crystal  space group  method  ⟨d$_{NN}$⟩ (N site, 4-fold coordination) [Å]
Ga$_2$Al$_2$InN$_3$As$_2$  Cm  r2SCAN  2.055